Simulation summary

[HSE03] In4Au4BiSb3 [P-43m]: calculated electronic band gap = 0.00 eV
[EV93] CO2 [C2/c]: calculated electronic band gap = 6.89 eV